DFT results

Rb7Mn8F23 in Amm2; PBE0; computed direct band gap 5.54 eV; calculated density 4.00 g/cm3
CaPaPt2P2 in P-3m1; DFT (r2SCAN); formation energy from the elements -1.28 eV per atom